Calculated properties

formula & symmetry & method & hole effective mass m$_{h}$* harmonically averaged over directions [m_e] \\
\hline
rhombohedral AsSbSTe$_{2}$ & R3m & PBE+D3(BJ) & 0.144 \\